Computed values

r2SCAN meta-GGA predicts that rhombohedral K2Sn2O3(01-12) surface (outermost layer Sn2O2, subsurface K2O, from the bulk band edges) has a surface ionization potential (IP) of 3.58 eV.